According to r²SCAN+rVV10, NaAlPo2 [I4/mcm] has a calculated band gap Eg of 1.24 eV.
At the r²SCANh level, monoclinic O4PoTi [Pc, #7] shows a calculated band gap Eg of 3.94 eV.
According to BLYP, Ir has a net spin moment of 0.00 μ_B/atom.
At the r²SCAN+rVV10 level, Zn0.54Sn0.46O1.46 glass (remark: a learned potential made the glass; this method failed its lab check; its conductivities tend to be low) shows a harmonic (Allen-Feldman) thermal conductivity at 600 K of 0.937 W m⁻¹ K⁻¹.
According to HSE06 + SOC, hole carriers in monoclinic Br2Pd [C2/c, #15] has a Seebeck coefficient at 900 K and a carrier concentration of 1e+18 cm⁻³ of 732 μV/K, a Seebeck coefficient at 900 K and a carrier concentration of 1e+19 cm⁻³ of 534 μV/K, a Seebeck coefficient at 900 K and a carrier concentration of 1e+20 cm⁻³ of 339 μV/K and a Seebeck coefficient at 900 K and a carrier concentration of 1e+21 cm⁻³ of 167 μV/K.
At the rVV10 level, a sheet of Nb2TiSe6 [C2/m] (2 layers) shows a cleavage energy of 0.51 J/m^2.
According to DFT-r2SCAN, rhombohedral B4BiGa3O12 [R32, #155] has a maximum thickness-shear electromechanical coupling coefficient k² of 2.4 %, a largest effective transverse piezoelectric coefficient of a clamped film of 0.74 C m⁻² and a maximum energy harvesting figure of merit of 5.0 GPa.
According to DFT-r2SCAN, monoclinic Bi2Ge2O7 [P2_1/c, #14] has a shear modulus of elasticity of 29 GPa and a Young's modulus (Y) of 69 GPa.
According to DFT-HSE06, cubic RhSnV [F-43m, #216] has an electronic contribution to the dielectric constant of 24.8, an index of refraction (n) of 4.98, a birefringence Δn of 0.000, a sub-bandgap reflectance of 0.443 and an electronic polarizability αe of 11.5 Å³ per formula unit.
According to DFT-r2SCAN, orthorhombic PdTiZn [Ama2, #40] has a net spin moment of 0.00 μ_B/atom.
At the vdW-DF-cx level, orthorhombic Ni2Pd2TiZr [Cmm2, #35] (2/2 SL) shows a DOS near EF (about ±0.4 eV) of 0.753 states/eV per atom.
At the DFT-r2SCAN level, a (021) slab of monoclinic Al7InN8 [Cm, #8] (terminated by InAl3N4 over N, from the bulk band edges) shows a VBM depth below vacuum of 5.68 eV.
According to DFT-r2SCAN, NiIrB [F-43m] has an absorptive part of the interband relative permittivity at 3 eV of 9.4 and an absorptive part of the interband relative permittivity at 5 eV of 10.
At the r²SCAN with HSE06 band edges level, Zn on Sr's site in SrZnPF [P4/nmm] (in the growth that favours it most) shows a formation energy with the Fermi level at midgap of 2.91 eV.
According to DFT-r2SCAN, heazlewoodite-type Ni3Se2 has an average Bader charge of Ni of 0.28 e and an average Bader charge of Se of -0.42 e.
At the r²SCAN + SOC level, ZnInAlSe4 [I-4] shows an intrinsic electrical conductivity divided by the relaxation time at 900 K of 7.2e-05 ×10¹⁸ per Ω m s.
According to r²SCAN with HSE06 band edges, Rh on Al's site in α-Al2O3 [R-3c] (remark: further charges may be stable) has an emission bandwidth at 300 K for hole capture by a center of charge -1 of 0.84 eV.
According to r²SCAN with HSE06 band edges, a V_As center in monoclinic As2Hf2IrRh [Pm, #6] (Wyckoff site 1b, x = 0.62, y = 0.5, z = 0.38, growth conditions minimizing the defect formation energy) has a formation energy with the Fermi level at midgap of 3.53 eV.
At the DFT-r2SCAN level, Y4Ru2Cu [R-3m] shows an intraband plasma frequency of 3.21 eV, a root mean square (RMS) electron velocity on the Fermi surface of 4.24 ×10⁵ m/s, a product of resistivity and mean free path of 20.9 ×10⁻¹⁶ Ω m², a minimum plasma frequency of 2.85 eV, a Drude plasma energy (maximum over directions) of 3.37 eV and a figure of merit ρλ along the optimal transport axis of 19.1 ×10⁻¹⁶ Ω m².
At the HSE06 + SOC level, tetragonal CdIn2Se4 [I-42m, #121] shows an intrinsic Seebeck coefficient along the a axis at 900 K of -586 μV/K and an intrinsic c-axis thermopower at 900 K of -634 μV/K.
At the DFT-HSE06 level, orthorhombic Ge3Si6Sn [Imm2, #44] ((100) in-plane biaxial strain of -1.5%) shows a calculated lowest direct band-gap energy E_dir of 0.453 eV, a strain energy Es of 6.054 meV per atom and a mean in-plane stress σ∥ (positive = tensile) of -2.968 GPa.
At the the study of a defect in HSE06 (on r²SCAN's structures) level, a F_O center in monoclinic AlGeMgO6Y [P2_1/c, #14] shows a defect acceptor charge transition level (CTL) relative to EV from the HSE06 hybrid functional of 4.60 eV, a HSE06 energy separation between the deepest defect level and the nearest band edge of 0.94 eV and a dopant donor level below the CBM (HSE06) of 0.94 eV.
According to DFT-r2SCAN, Ca4Al6O12Te [I-43m] has a vibrational Helmholtz free energy at 50 K of 77 meV per atom, a vibrational Helmholtz free energy at 100 K of 75 meV per atom, a vibrational Helmholtz free energy at 200 K of 65 meV per atom, a vibrational Helmholtz free energy at 298 K of 48 meV per atom, a vibrational Helmholtz free energy at 600 K of -36 meV per atom and a vibrational Helmholtz free energy at 1000 K of -201 meV per atom.
At the DFT-r2SCAN level, a disordered solid solution of ZrxSi1−xO2 (x = 0.925) [P2_1/c, #14] shows a mean first-shell distance R for Zr–O pairs of 2.17 angstrom and a mean first-shell distance R for Si–O pairs of 2.06 angstrom.